First-principles data

zinc tin nitride (ZnSnN2) (#166)
functional: DFT (PBEsol)
conventional cell volume (hexagonal axes): 133.7 Å³
number of formula units Z: 3

Zr-Ag-Zn compound Zr4AgZn (#123)
functional: r2SCAN+SOC
conventional cell volume (6 atoms): 124.9 Å³
volume per atom: 20.82 Å³

ZnCd5Se2Te4 (#156)
functional: SCAN+rVV10
volume of the unit cell (Z = 1): 375.1 Å³
volume per atom: 31.26 Å³

cerium praseodymium neodymium nitride (Ce3PrNd2N6) (#12)
functional: r2SCAN meta-GGA
conventional cell volume: 400.8 Å³
number of atoms in the cell: 24
volume per atom: 16.70 Å³

MoCo (Pmma)
functional: DFT (PBEsol)
volume of the unit cell (4 atoms): 49.91 Å³

tantala (Ta2O5) (#8)
functional: MACE-MPA-0 (machine-learned potential)
unit cell volume: 554.9 Å³
number of atoms in the cell: 42

SiH4F2·H2O (#4)
functional: r2SCAN+D4
unit cell volume: 236.6 Å³
number of formula units Z: 2
volume per atom: 11.83 Å³

lead tin telluride (Pb3SnTe4) (#123)
functional: r2SCAN meta-GGA
unit-cell volume (Z = 1): 274.3 Å³